Computed values

Within r²SCAN with HSE06 band edges, Mg_{Cu} in ordered CuIn0.5Al0.5S2 (#121) (in the growth that favours it most) is found to have a formation energy with Fermi level at valence band top (charge +1) of -0.53 eV and a formation energy with Fermi level at valence band top (charge 0) of 1.19 eV.

Sr_{Zr} in Sr6ZrO8 (#225) (in the growth that favours it most) was studied in r²SCAN with HSE06 band edges, where its formation energy with Fermi level at valence band top (charge -1) equals 4.30 eV and its formation energy with Fermi level at valence band top (charge -2) equals 6.10 eV.